Calculated properties

| Compound | Space group | Theory | Calculated smallest direct gap [eV] |
|---|---|---|---|
| ZrGe2C3 | Imm2, #44 | r2SCAN | 1.086 |
| Sr2ScTaO6 | P4/mmm | HSE06 | 4.546 |